Computed values

chalcopyrite MgSiAs2 (space group I-42d), Si vacancy, in the growth that favours it most by r2SCAN with HSE06 band edges (remark: further charges may be stable) => formation energy with Fermi level at valence band top (charge +2) 1.37 eV, formation energy with Fermi level at valence band top (charge +1) 1.81 eV, formation energy with Fermi level at valence band top (charge 0) 2.40 eV, formation energy with Fermi level at valence band top (charge -1) 4.00 eV, formation energy with Fermi level at valence band top (charge -2) 5.45 eV, formation energy with Fermi level at valence band top (charge -3) 6.94 eV